TiNb2Mn3 (space group #123) | PBEsol+DMFT | electronic heat capacity coefficient γ 20.346 mJ/(mol K²)
Zr2W3TiC6 (space group #99) | PBEsol+DMFT | electronic heat capacity coefficient γ 10.25 mJ/(mol K²)
VAu (space group #11) | PBEsol+DMFT | electronic heat capacity coefficient γ 5.680 mJ/(mol K²)
Sr2RuN2 (space group #139) | PBEsol+DMFT | electronic heat capacity coefficient γ 1.955 mJ/(mol K²)
ScV2Al4 (space group #139) | PBEsol+DMFT | electronic heat capacity coefficient γ 10.290 mJ/(mol K²)
(001)-oriented TaV2Ge6 surface (space group #21), 19.8 Å thick film | PBEsol+DMFT | electronic heat capacity coefficient γ 33.912 mJ/(mol K²)
Sc2NiAl4Ge2 (space group I4/mmm), (001) surface, 9.3 Å film | PBEsol+DMFT | electronic heat capacity coefficient γ 12.627 mJ/(mol K²)
RuIrGeSi (space group #99) | PBEsol+DMFT | electronic heat capacity coefficient γ 4.392 mJ/(mol K²)